First-principles data

When Ga3I3SeTe2Zn3 [P31m] is calculated with ωB97X, the computed electronic band gap is 6.01 eV.
We ran DD-PBE0 on ClNaO4 [I-42m] and found that its computed electronic band gap is 10.64 eV.